Computed values

At the DFT (r2SCAN) level, Fe5Si in P-62m (+1% (0001) biaxial strain, out-of-plane dimension fixed) shows a DOS near EF (about ±0.2 eV) of 0.758 states/eV per atom, a spin polarization near the Fermi level of -58.63 % and a maximum atom-resolved spin moment of 2.719 Bohr magnetons.